Ca$_{2}$Rh$_{5}$B$_{2}$Sb in P4/mbm, No. 127 / r²SCAN / plasma frequency: 2.76 eV / root-mean-square Fermi velocity: 3.17 ×10⁵ m/s / ρ$_{0λ}$ product: 25.0 ×10⁻¹⁶ Ω m² / minimum plasma frequency: 2.48 eV / ω$_{p}$,max: 3.25 eV / ρλ along the most favorable axis: 16.6 ×10⁻¹⁶ Ω m²
Y6C2OS3 in C2/m / r²SCAN / C$_{46}$: 15.5 GPa
CaScBO$_{4}$ in P2$_{1}$/m, No. 11 / r²SCAN / EFG tensor eigenvalue V$_{zz}$ for Ca: -2.90 ×10²¹ V/m² / electric field gradient asymmetry η at the calcium nucleus: 0.03 / Ca quadrupolar coupling constant C$_{Q}$ (absolute value): 2.86 MHz / max. NQR freq. (Ca): 0.613 MHz / EFG tensor eigenvalue V$_{zz}$ for Sc: 4.06 ×10²¹ V/m² / electric field gradient asymmetry η at the scandium nucleus: 0.85
GdHI$_{2}$ in P6$_{3}$/mmc, No. 194 / r2SCAN+rVV10 shifted to the HSE06 gap / refractive index n (λ → ∞): 2.24 / ε$_{inf}$: 5.02 / real refractive index (589 nm): 2.32 / double refraction at long wavelengths: 0.016 / birefringence at a wavelength of 589 nm: 0.024 / reciprocal dispersive power: 21
double perovskite La$_{2}$CoIrO$_{6}$, (11$\bar{3}$) face, outermost layer O, subsurface 3 O / r²SCAN / on-site magnetic moment μ of the outermost Co atoms: 2.46 Bohr magnetons / on-site magnetic moment μ of the outermost Ir atoms: 0.54 Bohr magnetons
Ba$_{3}$InSb$_{2}$O$_{9}$ in P$\bar{3}$m1, No. 164 / r²SCAN / ε$_{1}$ at 633 nm: 0.98 / imaginary dielectric function ε$_{2}$(633 nm): 1.3
K$_{2}$CuGa$_{3}$Se$_{6}$ in C2/c, No. 15 / HSEsol / calculated minimum direct energy gap: 2.36 eV
NiRu2PtAl4 in R-3m / r²SCAN / n(Al 3p) per atom summed over filled states: 2.1 / aluminum 3p band centre (filled states only, Fermi level at zero): -4.94 eV
Co$_{2}$Al$_{9}$ in P2$_{1}$/c, No. 14 / r²SCAN / current spin polarisation (positive for majority spin): 0.00 % / min. plasma freq. over all directions: 2.41 eV / ω$_{p}$ (maximum over directions): 3.85 eV / ρλ product: 26.4 10⁻¹⁶ Ω m² / ρλ along the best axis: 18.4 10⁻¹⁶ Ω m² / (ρλ)_max (worst axis): 38.9 10⁻¹⁶ Ω m²
ZrCo$_{7}$ in Fm$\bar{3}$m, No. 225 / r2SCAN+SOC / magnetic moment: 1.32 μB per atom
Ag0.733Cu0.267GaO2 in R-3m, random alloy / HSE / calculated band gap with SOC: 2.03 eV / calculated min. direct E$_{g}$ (sampled k-points): 4.31 eV / calculated band gap bowing parameter: 0.54 eV
F-43m TaRuSb(100) on Pm-3m RbMnF3(100) / r2SCAN+rVV10 / ideal work of separation: 0.995 J/m^2 / minimum interfacial distance: 2.21 angstrom / dipole potential step across the interface: 0.190 eV
Ti5MoN6 in C2/m, dilute Sc solute / r²SCAN (remark: it replaces Mo) / ΔH$_{soln}$ (at solute saturation): -0.26 eV / solute relaxation volume: 2.4 Å³ per solute atom
delafossite PdRhO$_{2}$ / r²SCAN / Pd 4d contribution to N(E$_{F}$) in states per eV per Pd atom: 0.32 / Rh 4d contribution to N(E$_{F}$) in states per eV per Rh atom: 0.063 / O 2p contribution to N(E$_{F}$) in states per eV per O atom: 0.039
Na$_{2}$TiV$_{2}$S$_{6}$ in C2/m, No. 12 / r²SCAN / transport spin polarisation: 100 %
WGeO$_{4}$ in Pnna, No. 52, (001) plane strained biaxially by -1% / GGA-PBEsol / total energy per atom referenced to zero strain: 1.635 meV/atom / mean biaxial stress (tension positive): -1.861 GPa
MnSbSe$_{3}$ in Pnma, No. 62 / r2SCAN+rVV10 / logarithmic volume derivative of the magnetic moment: 0.24 / bulk modulus B: 38.6 GPa
MgSiAsP in I212121, self-trapped electron / r²SCAN (remark: no self-trapped carrier was found) / trapping energy E$_{trap}$: 0.00 eV
Zr3AlC2 MAX phase in P63/mmc, Mn substituting for Zr (6-fold site), 1 in 18 / HSE / substitution energy: 6.12 eV
LiNi2P2 in I4/mmm, +3% biaxial strain in the (001) plane / HSE / electronic DOS in a window of about ±0.2 eV centered on the Fermi energy: 0.353 states/eV per atom / total energy per atom referenced to zero strain: 13.43 meV/atom / mean biaxial stress (tension positive): 5.411 GPa
Y$_{4}$Ga$_{2}$Ge$_{5}$ in P2/m, No. 10 / r²SCAN / ε$_{1}$ at 633 nm: -1.7 / imaginary dielectric function ε$_{2}$(633 nm): 26
Ba2HfSe4 in I4/mmm, electrons / r2SCAN+SOC (remark: The undoped crystal's own electrons and holes change the coefficient by 10 μV/K or more up to 10¹⁸ per cm³ at 900 K, and the second set's often at heavier doping and lower temperature too. Those values hang on the gap, and on giving electrons and holes the same relaxation time. r2SCAN usually makes a gap too narrow. HSE06 gives these bands a gap of 1.12 eV) / Seebeck coefficient S at T = 600 K and doping concentration 1e+18 cm⁻³: -491 μV K⁻¹ / Seebeck coefficient S at T = 600 K and doping concentration 1e+19 cm⁻³: -294 μV K⁻¹ / Seebeck coefficient S at T = 600 K and doping concentration 1e+20 cm⁻³: -104 μV K⁻¹
Au$_{3}$InGaSn in P2$_{1}$/m, No. 11, Sn-119 Moessbauer spectrometry / r²SCAN / isomeric shift of Sn referred to CaSnO$_{3}$ or SnO$_{2}$: 2.48 mm/s / QS(Sn): -0.08 mm/s / EFG tensor eigenvalue V$_{zz}$ for Sn: 0.84 ×10²¹ V/m² / electric field gradient asymmetry η at the tin nucleus: 0.69
SrRuIrO$_{6}$ in P312, No. 149 / r²SCAN (remark: doubtful) / lattice parameter a: 5.259 angstrom / lattice parameter c: 5.210 angstrom